According to PET-OMAD-S (machine-learned potential), K2S in Fm-3m has a lowest optical-branch frequency at the BZ center (negative for an imaginary mode) of 125.0 1/cm, a mean coefficient of linear thermal expansion at T = 300 K of 31.99 ×10⁻⁶ K⁻¹, a Grüneisen constant γ at 300 K of 1.558, a C_p at 300 K of 75.69 J/(mol K) and an absolute entropy at 298.15 K of 119.16 J/(mol K). Measurements on it find a heat capacity of 74.68 J/(mol K) (298.15 K).
At the r2SCAN, harmonic level, YbAuAl in Pnma shows a harmonic vibrational entropy at 298 K from r2SCAN of 122.4 J/(mol K), a lowest cell-doubling phonon frequency (r2SCAN, negative if imaginary) of 29 1/cm, an ω_max(Γ) (r2SCAN, no LO-TO splitting) of 274 1/cm, a phonon DOS centroid (r2SCAN) of 135 1/cm, a r2SCAN-calculated energy of zero-point motion of 25.0 meV per atom and a r2SCAN imaginary soft-mode frequency (most negative value, 0 if none) of 0 1/cm.
According to DFT (PBEsol), In2GaAs3 in I-4m2 has a lowest optical-branch frequency at the BZ center (negative for an imaginary mode) of 49.65 1/cm, a mean coefficient of linear thermal expansion at T = 300 K of 5.594 ×10⁻⁶ K⁻¹, a Grüneisen constant γ at 300 K of 0.666, a C_p at 300 K of 142.38 J/(mol K) and an absolute entropy at 298.15 K of 224.10 J/(mol K).
According to PBEsol, harmonic, ThNI in P4/nmm (element: N) has an upper bound over lower bound of the lowest phononic bandgap from DFT-PBEsol (taken as 1 without a gap) of 1.81, a phonon zero-point energy (ZPE) with the PBEsol functional of 41.5 meV per atom, a vibrational contribution to the entropy at T = 298 K from DFT-PBEsol of 102.9 J/(mol K), a constant-volume heat capacity at 298 K (PBEsol, harmonic approximation) of 65.1 J/(mol K), a normalized first moment of the N partial phonon DOS (PBEsol) of 472 1/cm and a one-dimensional root mean square displacement of nitrogen atoms at 298 K (PBEsol) of 0.090 Å.